DFT results

- Cu2PtS4 (Imma): DFT (r2SCAN) mean Bader charge (Cu) 0.68 e, mean Bader charge (Pt) 0.56 e, mean Bader charge (S) -0.48 e